Calculated properties

* CaSbCl₆ (C2/m, no. 12): r2SCAN+rVV10 nearest neighbours (Sb–Cl) 2.51 Å, nearest neighbours (Ca–Cl) 2.72 Å
* intermetallic Zn₁₁In₃ (Immm, no. 71): r²SCAN nearest neighbours (Zn–Zn) 2.55 Å, nearest neighbours (Zn–In) 2.96 Å